crystal	symmetry	system	functional	result
1T-SnSe$_2$	-	+2.25% uniaxial strain along [1-100], other dimensions held	LDA	E(ε) − E(0) 4.186 meV/atom; uniaxial stress (+ tensile, − compressive) 2.291 GPa
Lu3Cu3SeS5	P31m	-	PBEsol	volume per atom 19.2 Å^3/atom